DFT results

Q: What does AM05 give for the neutral point defect La_Al in Al2LaSiZn (#107) (25-atom cell)?
A: The electronic DOS in a window of about ±0.4 eV centered on the Fermi energy is 0.482 states/eV per atom.

Task: estimate the DFT-r2SCAN result for Pb substituting for Ga in Sc2ZnGa (P4/mmm) (1 in 8).
Answer: electronic DOS in a window of about ±0.4 eV centered on the Fermi energy 0.571 states/eV per atom

Task: estimate the DFT-HSE06 result for a neutral La vacancy (14-fold site) in La5Pd2Au (I4/mcm) (32-atom cell).
Answer: electronic DOS in a window of about ±0.4 eV centered on the Fermi energy 0.937 states/eV per atom

Task: estimate the DFT (LDA) result for CHf2N (#141).
Answer: electronic DOS in a window of about ±0.4 eV centered on the Fermi energy 0.216 states/eV per atom

Task: estimate the DFT-r2SCAN result for Ru7V6 (#166).
Answer: electronic DOS in a window of about ±0.4 eV centered on the Fermi energy 1.055 states/eV per atom

Task: estimate the HSEsol result for Au substituting for Pt (9-fold site) in LaPt3B (P4mm) (16.7% Au).
Answer: electronic DOS in a window of about ±0.4 eV centered on the Fermi energy 0.324 states/eV per atom

Q: What does DFT-HSE06 give for the neutral point defect C_i in B2Ti3 (#127) (30-atom cell)?
A: The electronic DOS in a window of about ±0.4 eV centered on the Fermi energy is 0.628 states/eV per atom.

Task: estimate the DFT-PBEsol result for AgAuPd2Pt7 (#8) (+0.5% biaxial strain in the (010) plane).
Answer: electronic DOS in a window of about ±0.4 eV centered on the Fermi energy 1.294 states/eV per atom, energy relative to the unstrained structure 0.404 meV per atom and average in-plane stress (tensile positive) 0.782 GPa